Within r2SCAN+rVV10, C18H28N4O8 in P-1 is found to have a ΔE_hull of 124 meV per atom, an E_coh of 4.67 eV/atom and a density of 1.40 g/cm^3.